Simulation summary

compound & space group & theory & bulk elastic modulus [GPa] \\
\hline
Pd3 Se2 & Cmcm & r2SCAN & 128 \\
Al3 Ga1 Pt4 & R3 & r2SCAN & 203 \\
Pb2MnO6 & P42/mnm & r2SCAN+U & 171 \\
Ti1 W4 & R-3m & PET-OMat-S (machine-learned potential) & 252 \\
Ba1 Zn1 & Pm-3m & r2SCAN & 23 \\
Pd4 Sc5 Zr1 & P4/mmm & r2SCAN & 104 \\
I6 Mg2 Mn1 & C2/m & rVV10 & 20 \\
Zn2GeF8 & C2/m & r2SCAN & 81 \\
N2 Ti1 Zr1 & R-3m & PBEsol & 277 \\
Cl4 H2 Sr1 & Fdd2 & r2SCAN+rVV10 & 10 \\
Al1 Zn4 & R-3m & r2SCAN & 88 \\
S4 Sc4 Se1 Te1 & C2/m & PET-MAD-S 1.6 (machine-learned potential) & 53 \\